First-principles data

MgCrSF5 [P-1, #2] / r²SCAN+U shifted to the HSE06 gap / theoretical absorption threshold measured from the band-gap energy: 1.00 eV / lowest photon energy with direct absorption coefficient α_dir ≥ 10 μm⁻¹: 3.29 eV / 589 nm absorption coefficient due to k-conserving transitions: 0.00 per μm / ideal solar cell efficiency η (thickness L = 0.5 μm, direct absorption): 4.5 %
Na5GeP3 [P21/c, #14] / r²SCAN shifted to the HSE06 gap / theoretical absorption threshold measured from the band-gap energy: 0.21 eV / lowest photon energy with direct absorption coefficient α_dir ≥ 10 μm⁻¹: 2.44 eV / 589 nm absorption coefficient due to k-conserving transitions: 2.8 per μm / ideal solar cell efficiency η (thickness L = 0.5 μm, direct absorption): 21.2 %
K3YBi2Te6 [C2/m, #12] / r²SCAN shifted to the HSE06 gap+SOC / theoretical absorption threshold measured from the band-gap energy: 0.18 eV / lowest photon energy with direct absorption coefficient α_dir ≥ 10 μm⁻¹: 1.72 eV / 589 nm absorption coefficient due to k-conserving transitions: 30 per μm / ideal solar cell efficiency η (thickness L = 0.5 μm, direct absorption): 25.1 %
La2PdInO6 [P21/c, #14] / r²SCAN shifted to the HSE06 gap / theoretical absorption threshold measured from the band-gap energy: 0.19 eV / lowest photon energy with direct absorption coefficient α_dir ≥ 10 μm⁻¹: 2.21 eV / 589 nm absorption coefficient due to k-conserving transitions: 3.3 per μm / ideal solar cell efficiency η (thickness L = 0.5 μm, direct absorption): 20.6 %
RbLiPa2S5 [I4/mcm, #140] / r²SCAN shifted to the HSE06 gap / theoretical absorption threshold measured from the band-gap energy: 0.00 eV / lowest photon energy with direct absorption coefficient α_dir ≥ 10 μm⁻¹: 0.87 eV / ideal solar cell efficiency η (thickness L = 0.5 μm, direct absorption): 26.5 %
CaNi2RuO6 [R3, #146] / r²SCAN+U shifted to the HSE06 gap / theoretical absorption threshold measured from the band-gap energy: 0.06 eV / lowest photon energy with direct absorption coefficient α_dir ≥ 10 μm⁻¹: 1.91 eV / 589 nm absorption coefficient due to k-conserving transitions: 31 per μm / ideal solar cell efficiency η (thickness L = 0.5 μm, direct absorption): 24.5 %
Ag2PdPt3S8 [P2/m] / r²SCAN shifted to the HSE06 gap / theoretical absorption threshold measured from the band-gap energy: 0.37 eV / lowest photon energy with direct absorption coefficient α_dir ≥ 10 μm⁻¹: 1.47 eV / 589 nm absorption coefficient due to k-conserving transitions: 39 per μm / ideal solar cell efficiency η (thickness L = 0.5 μm, direct absorption): 18.8 %
MgTaVO6 [P42nm, #102] / r²SCAN shifted to the HSE06 gap / theoretical absorption threshold measured from the band-gap energy: 0.41 eV / lowest photon energy with direct absorption coefficient α_dir ≥ 10 μm⁻¹: 2.87 eV / 589 nm absorption coefficient due to k-conserving transitions: 0.00 per μm / ideal solar cell efficiency η (thickness L = 0.5 μm, direct absorption): 8.9 %
Pa2I8Cl [C2/m, #12] / r²SCAN+rVV10 shifted to the HSE06 gap / theoretical absorption threshold measured from the band-gap energy: 0.00 eV / 589 nm absorption coefficient due to k-conserving transitions: 0.42 per μm / ideal solar cell efficiency η (thickness L = 0.5 μm, direct absorption): 15.2 %
CuScTe2 [P3m1] / r²SCAN+rVV10 shifted to the HSE06 gap / theoretical absorption threshold measured from the band-gap energy: 0.66 eV / lowest photon energy with direct absorption coefficient α_dir ≥ 10 μm⁻¹: 1.64 eV / 589 nm absorption coefficient due to k-conserving transitions: 32 per μm / ideal solar cell efficiency η (thickness L = 0.5 μm, direct absorption): 14.4 %
Li2LaCeSe4 [P2/m, #10] / r²SCAN+rVV10 shifted to the HSE06 gap / theoretical absorption threshold measured from the band-gap energy: 0.24 eV / lowest photon energy with direct absorption coefficient α_dir ≥ 10 μm⁻¹: 4.39 eV / 589 nm absorption coefficient due to k-conserving transitions: 0.00 per μm / ideal solar cell efficiency η (thickness L = 0.5 μm, direct absorption): 7.8 %
PdSnSe4 [C2/m, #12] / r²SCAN+rVV10 shifted to the HSE06 gap / theoretical absorption threshold measured from the band-gap energy: 0.55 eV / lowest photon energy with direct absorption coefficient α_dir ≥ 10 μm⁻¹: 1.19 eV / 589 nm absorption coefficient due to k-conserving transitions: 60 per μm / ideal solar cell efficiency η (thickness L = 0.5 μm, direct absorption): 6.2 %
In2AlSb3 [I-4m2, #119] / r²SCAN+rVV10 shifted to the HSE06 gap / theoretical absorption threshold measured from the band-gap energy: 0.13 eV / lowest photon energy with direct absorption coefficient α_dir ≥ 10 μm⁻¹: 1.99 eV / 589 nm absorption coefficient due to k-conserving transitions: 17 per μm / ideal solar cell efficiency η (thickness L = 0.5 μm, direct absorption): 27.4 %
Mg2CdPuO6 [R3, #146] / r²SCAN shifted to the HSE06 gap / theoretical absorption threshold measured from the band-gap energy: 0.02 eV / lowest photon energy with direct absorption coefficient α_dir ≥ 10 μm⁻¹: 3.88 eV / 589 nm absorption coefficient due to k-conserving transitions: 0.00 per μm / ideal solar cell efficiency η (thickness L = 0.5 μm, direct absorption): 7.7 %
K2PbSnTe4 [I-42m, #121] / r²SCAN+rVV10 shifted to the HSE06 gap / theoretical absorption threshold measured from the band-gap energy: 1.01 eV / lowest photon energy with direct absorption coefficient α_dir ≥ 10 μm⁻¹: 1.94 eV / 589 nm absorption coefficient due to k-conserving transitions: 44 per μm / ideal solar cell efficiency η (thickness L = 0.5 μm, direct absorption): 9.1 %
LiAgCu2Br4 [I-42m, #121] / r²SCAN+rVV10 shifted to the HSE06 gap / theoretical absorption threshold measured from the band-gap energy: 0.02 eV / lowest photon energy with direct absorption coefficient α_dir ≥ 10 μm⁻¹: 4.69 eV / 589 nm absorption coefficient due to k-conserving transitions: 0.00 per μm / ideal solar cell efficiency η (thickness L = 0.5 μm, direct absorption): 7.6 %
Tl2Ni3PtSe6 [P-3m1, #164] / r²SCAN shifted to the HSE06 gap / theoretical absorption threshold measured from the band-gap energy: 0.53 eV / lowest photon energy with direct absorption coefficient α_dir ≥ 10 μm⁻¹: 1.58 eV / 589 nm absorption coefficient due to k-conserving transitions: 37 per μm / ideal solar cell efficiency η (thickness L = 0.5 μm, direct absorption): 18.5 %
Li2Tl2SeS3 [C2] / r²SCAN shifted to the HSE06 gap / theoretical absorption threshold measured from the band-gap energy: 0.07 eV / lowest photon energy with direct absorption coefficient α_dir ≥ 10 μm⁻¹: 2.64 eV / 589 nm absorption coefficient due to k-conserving transitions: 2.6 per μm / ideal solar cell efficiency η (thickness L = 0.5 μm, direct absorption): 21.7 %
Tl4Dy3YS8 [R-3m, #166] / r²SCAN+rVV10 shifted to the HSE06 gap (remark: 4f levels left out) / theoretical absorption threshold measured from the band-gap energy: 1.23 eV / lowest photon energy with direct absorption coefficient α_dir ≥ 10 μm⁻¹: 3.73 eV / 589 nm absorption coefficient due to k-conserving transitions: 0.00 per μm / ideal solar cell efficiency η (thickness L = 0.5 μm, direct absorption): 1.4 %
Bi3SbSe3 [P21/m, #11] / r²SCAN+rVV10 shifted to the HSE06 gap / theoretical absorption threshold measured from the band-gap energy: 0.18 eV / lowest photon energy with direct absorption coefficient α_dir ≥ 10 μm⁻¹: 1.00 eV / 589 nm absorption coefficient due to k-conserving transitions: 93 per μm / ideal solar cell efficiency η (thickness L = 0.5 μm, direct absorption): 20.2 %
Na4HoSc3Se8 [R-3m] / r²SCAN shifted to the HSE06 gap (remark: 4f levels left out) / theoretical absorption threshold measured from the band-gap energy: 0.71 eV / lowest photon energy with direct absorption coefficient α_dir ≥ 10 μm⁻¹: 3.13 eV / 589 nm absorption coefficient due to k-conserving transitions: 0.00 per μm / ideal solar cell efficiency η (thickness L = 0.5 μm, direct absorption): 5.4 %
LaMoN3 [Pm, #6] / r²SCAN shifted to the HSE06 gap / theoretical absorption threshold measured from the band-gap energy: 0.96 eV / 589 nm absorption coefficient due to k-conserving transitions: 10 per μm / ideal solar cell efficiency η (thickness L = 0.5 μm, direct absorption): 10.0 %
Zr2Ir2SbAs [Pm, #6] / r²SCAN shifted to the HSE06 gap / theoretical absorption threshold measured from the band-gap energy: 0.06 eV / lowest photon energy with direct absorption coefficient α_dir ≥ 10 μm⁻¹: 2.40 eV / 589 nm absorption coefficient due to k-conserving transitions: 6.8 per μm / ideal solar cell efficiency η (thickness L = 0.5 μm, direct absorption): 29.9 %
ZnGa2Te2Se2 [P1, #1] / r²SCAN+rVV10 shifted to the HSE06 gap / theoretical absorption threshold measured from the band-gap energy: 0.13 eV / lowest photon energy with direct absorption coefficient α_dir ≥ 10 μm⁻¹: 2.84 eV / 589 nm absorption coefficient due to k-conserving transitions: 0.17 per μm / ideal solar cell efficiency η (thickness L = 0.5 μm, direct absorption): 17.3 %
BaRu(AsO4)2 [P-3, #147] / r²SCAN shifted to the HSE06 gap / theoretical absorption threshold measured from the band-gap energy: 0.00 eV / lowest photon energy with direct absorption coefficient α_dir ≥ 10 μm⁻¹: 1.95 eV / ideal solar cell efficiency η (thickness L = 0.5 μm, direct absorption): 17.6 %
C16H12N2NiO8S4 [P-1, #2] / r²SCAN+rVV10 shifted to the HSE06 gap / theoretical absorption threshold measured from the band-gap energy: 0.10 eV / lowest photon energy with direct absorption coefficient α_dir ≥ 10 μm⁻¹: 2.83 eV / 589 nm absorption coefficient due to k-conserving transitions: 0.00 per μm / ideal solar cell efficiency η (thickness L = 0.5 μm, direct absorption): 8.1 %
K2InVBr6 [P-1, #2] / r²SCAN+U+rVV10 shifted to the HSE06 gap / theoretical absorption threshold measured from the band-gap energy: 0.02 eV / lowest photon energy with direct absorption coefficient α_dir ≥ 10 μm⁻¹: 1.25 eV / 589 nm absorption coefficient due to k-conserving transitions: 0.44 per μm / ideal solar cell efficiency η (thickness L = 0.5 μm, direct absorption): 28.2 %
CsAgBiCl6 [C2] / r²SCAN+rVV10 shifted to the HSE06 gap / theoretical absorption threshold measured from the band-gap energy: 0.06 eV / lowest photon energy with direct absorption coefficient α_dir ≥ 10 μm⁻¹: 2.67 eV / 589 nm absorption coefficient due to k-conserving transitions: 0.56 per μm / ideal solar cell efficiency η (thickness L = 0.5 μm, direct absorption): 16.6 %
Nb3SeI4Cl3 [P3m1, #156] / r²SCAN+rVV10 shifted to the HSE06 gap / theoretical absorption threshold measured from the band-gap energy: 0.03 eV / lowest photon energy with direct absorption coefficient α_dir ≥ 10 μm⁻¹: 1.75 eV / 589 nm absorption coefficient due to k-conserving transitions: 3.9 per μm / ideal solar cell efficiency η (thickness L = 0.5 μm, direct absorption): 29.6 %
Co(SO4)F [P-1] / r²SCAN+U shifted to the HSE06 gap / theoretical absorption threshold measured from the band-gap energy: 0.22 eV / lowest photon energy with direct absorption coefficient α_dir ≥ 10 μm⁻¹: 3.03 eV / 589 nm absorption coefficient due to k-conserving transitions: 0.00 per μm / ideal solar cell efficiency η (thickness L = 0.5 μm, direct absorption): 6.8 %
C10H8B2N4F4 [C2/m] / r²SCAN+rVV10 shifted to the HSE06 gap / theoretical absorption threshold measured from the band-gap energy: 0.00 eV / lowest photon energy with direct absorption coefficient α_dir ≥ 10 μm⁻¹: 2.34 eV / 589 nm absorption coefficient due to k-conserving transitions: 0.00 per μm / ideal solar cell efficiency η (thickness L = 0.5 μm, direct absorption): 17.8 %
KLiPuS3 [Cmcm, #63] / r²SCAN shifted to the HSE06 gap / theoretical absorption threshold measured from the band-gap energy: 0.60 eV / lowest photon energy with direct absorption coefficient α_dir ≥ 10 μm⁻¹: 2.21 eV / 589 nm absorption coefficient due to k-conserving transitions: 0.27 per μm / ideal solar cell efficiency η (thickness L = 0.5 μm, direct absorption): 14.0 %